Calculated properties

Formula, Symmetry, Case, Method, Remark, Result
MnPd5Sn, P4/mmm, -, r²SCAN, -, unscreened Drude plasma energy 5.39 eV; smallest principal Drude plasma energy ħω_p 5.18 eV; energy of the lowest plasmon mode 9.09 eV; localised surface plasmon Q factor (−ε1/ε2) for 633 nm light 0.10; solar absorptance at zero transmittance 39 %; visible transmittance T_vis at a film thickness of 10 nm 19 %
ordered Ga1.5Al0.5O3, R-3, "nitrogen replacing oxygen, 18f site at (0.0, 0.3, 0.38)", r²SCAN with HSE06 band edges, further charges may be stable, no. of unpaired electrons for defect charge +3 0.00; no. of unpaired electrons for defect charge +2 1; no. of unpaired electrons for defect charge +1 0.00; no. of unpaired electrons for defect charge 0 1; no. of unpaired electrons for defect charge -1 0.00
Ge(SO4)2, C2/c, -, r²SCAN+rVV10, -, K/G 1.53; longitudinal acoustic velocity 3.43 km/s; transverse acoustic velocity 2.03 km/s; mean sound velocity vm 2.24 km/s; ΘD 285 K; minimum lattice contribution to the thermal conductivity 0.76 W/(m K)
RuNi3Cu4, Cmm2, [010]–[100] shear strain: +1.12%, PBEsol+DMFT, -, highest long-lived on-site d-electron moment in the paramagnetic (PM) phase 0.438 μ_B; largest instantaneous d-electron local moment 1.518 μ_B; quasiparticle mass enhancement 1/Z 1.774
RbSbS2, P-1, "barium replacing rubidium, 2i site at (0.17, 0.44, 0.35), under the growth conditions most favorable for the defect", r²SCAN+rVV10 with HSE06 band edges, -, energy of formation for net charge +1 with the electron chemical potential at the VBM -1.16 eV
Fm-3m Pb(110) on Cmc21 HfGeTe4(010), -, -, r²SCAN+rVV10 with HSE06 band edges, this method failed a lab check: a barrier's change between two metals on one substrate, n-type barrier height 0.529 eV; p-type barrier height 0.123 eV
ordered CdTe0.75Se0.25, P-43m, hydrogen in an interstitial position, HSE06, -, charge-state transition level (0/+1) referenced to the VBM 1.43 eV; charge-state transition level (0/+1) under the CBM 0.01 eV
CoAu2Sn4, C2/m, -, r²SCAN, -, zz component of the Co electric-field-gradient tensor in its principal axis system -2.10 ×10²¹ V/m²; Co quadrupolar coupling magnitude 21.4 MHz; maximum cobalt nuclear quadrupole resonance (NQR) frequency 4.54 MHz
TaRhPdPt, I-4m2, -, r²SCAN, -, Rh–Pd nearest-neighbor distance 2.77 Å; Ta–Pt nearest-neighbor distance 2.77 Å; Ta–Rh nearest-neighbor distance 2.77 Å
LiNi6O6F, I4/mmm, -, HSE06, -, computed band gap 4.5 eV
RbPbClF2, Cmcm, -, r²SCAN shifted to the HSE06 gap, -, n∞ 1.73; electronic dielectric constant 2.98; real part of the complex refractive index at 589 nm 1.76; static electronic birefringence 0.025; birefringence Δn at 589 nm 0.026; Abbe number (νd) 34
Y3Sc2, R-3m, -, r²SCAN, -, volume 30 Å3/atom
Sc4CoZn3, P4/mmm, -, r²SCAN, -, density 5.08 g/cm³; energy relative to competing phases 3 meV atom⁻¹; cohesive energy of the solid 3.55 eV per atom; electronic DOS g(EF) 0.59 per eV per atom
Ta2MoCN2, Pm, -, r²SCAN, -, a 5.167 Å; cell parameter along the b axis 2.887 Å; lattice parameter c 5.224 Å; density 12.18 g/cm³; mean nearest-neighbour (NN) spacing 2.069 Å; β angle of the conventional unit cell 119.4 deg
HgZnP2O7, C2, -, r²SCAN, -, splitting of the top two valence bands 0.66 eV
Y5RhAu4, P4/mmm, -, r²SCAN, "metallic, and in good metals electrons carry most of the heat", K/G 2.90; longitudinal acoustic velocity 3.82 km/s; transverse acoustic velocity 1.86 km/s; mean sound velocity vm 2.09 km/s; ΘD 220 K; minimum lattice contribution to the thermal conductivity 0.53 W/(m K)